Simulation summary

r2SCAN+rVV10 predicts that EuSnI<sub>4</sub> in C2/m has a m<sub>h</sub>* (∥ layers) of 17 m_e, a valence-band density-of-states effective mass of 13 m_e, a hole effective density of states (Nv) at 300 K of 1.2e+21 per cm³, an energy separation to the next valence band of the same spin of 0.00 eV and an absolute VBM↑–VBM↓ separation of 1.82 eV.